Calculated properties

rhombohedral LaY3Zn3Ga (space group R-3m, no. 166), ordered R-3m structure with 50% unlike-atom pairs by HSE (remark: doubtful: it includes the strain energy of another functional's geometry) -> configurational energy relative to the ordered R3m structure containing 50% unlike pairs -8.527 meV/atom